Compound, Symmetry, System, Theory, Remark, Result
BaSrAg2Te2F2, P4mm, "Li on Sr's site, in the growth that favours it most", r2SCAN with HSE06 band edges, -, E_form (E_F at midgap) 0.50 eV
Sn₃As₂S₆, P3̄, -, MACE-MPA-0 (machine-learned potential), without LO-TO splitting, highest phonon wavenumber at q = 0 (without LO–TO splitting) 358 cm⁻¹